Calculated properties

HgCdPCl (C2/m, #12)
functional: r2SCAN+rVV10
magnetic moment: 0.00 μB/formula unit

KSrIrO<sub>3</sub> (potassium strontium iridium oxide) (C2/m, #12)
functional: DFT-r2SCAN
magnetic moment: 0.00 μB/formula unit

Fe4CoO5 (I4/mmm)
functional: AM05
remark: another spin order may be lower
magnetic moment: 18.99 μB/formula unit

Cu<sub>2</sub>HgSI<sub>2</sub> (Cmc2<sub>1</sub>, #36)
functional: HSEsol
magnetic moment: 0.00 μB/formula unit

Ti<sub>4</sub>Zn<sub>2</sub>O (titanium zinc oxide) (C2/m, #12)
functional: DFT-PBEsol
magnetic moment: 0.00 μB/formula unit

Zr-Cr-Ir-Pt compound Zr<sub>6</sub>Cr<sub>3</sub>IrPt<sub>2</sub> (Cmmm, #65)
functional: MS1
remark: another spin order may be lower
magnetic moment: 2.43 μB/formula unit

Ca2Co2O5 (Ima2)
functional: DFT-PBEsol
remark: not the ground state
magnetic moment: 4.83 μB/formula unit

SnIr<sub>2</sub>AsSe<sub>2</sub> (Pm, #6)
functional: r2SCAN+rVV10
magnetic moment: 0.00 μB/formula unit

Ti<sub>2</sub>GeC MAX phase (P6<sub>3</sub>/mmc, #194)
functional: r2SCAN+rVV10
magnetic moment: 0.00 μB/formula unit

Sc-Fe-Ga compound Sc<sub>2</sub>Fe<sub>3</sub>Ga<sub>4</sub> (Cmc2<sub>1</sub>, #36)
functional: DFT-r2SCAN
magnetic moment: 0.00 μB/formula unit

VInAsF<sub>6</sub> (P3, #143)
functional: DFT-HSE06
remark: another spin order may be lower
magnetic moment: 3.00 μB/formula unit

Ca<sub>2</sub>LuNi<sub>3</sub>O<sub>7</sub> (calcium lutetium nickel oxide) (Pmmm, #47)
functional: DFT-r2SCAN
remark: another spin order may be lower
magnetic moment: 4.00 μB/formula unit